Within r2SCAN+U, cubic perovskite AgNiF3 [Pm-3m] is found to have a volume of 12 Å³ per atom.
Within r²SCAN, Zr3Sc [P63/mmc, #194] is found to have a volume of 24 Å³ per atom.
TiCuTlSe3 [P21/m, #11] was studied in r²SCAN, where its volume equals 23 Å³ per atom.
Within Stillinger-Weber (force field), ZnHg2Cd2Se5 [R3m, #160] is found to have a volume of 27 Å³ per atom.
Within PBEsol, GaAlHf6N2 [Amm2, #38] is found to have a volume of 16 Å³ per atom.
Within r²SCAN, AgLaGe2S6 [C2/c, #15] is found to have a volume of 24 Å³ per atom.
SnZrSrBaO6 [F-43m, #216] was studied in r²SCAN, where its volume equals 14 Å³ per atom.
In5GaP4Bi2 [P3m1, #156] was studied in PBEsol, where its volume equals 28 Å³ per atom.
RhFe2I8 [Cm, #8] was studied in r2SCAN+U+rVV10, where its volume equals 36 Å³ per atom.
Within r²SCAN, NaAcC2N4 [I422, #97] is found to have a volume of 14 Å³ per atom.
Mn3Cs4Cl10 [I4/mmm, #139] was studied in r2SCAN+U+rVV10, where its volume equals 28 Å³ per atom.
Within r²SCAN, GaZnTa4 [P4/mcc, #124] is found to have a volume of 17 Å³ per atom.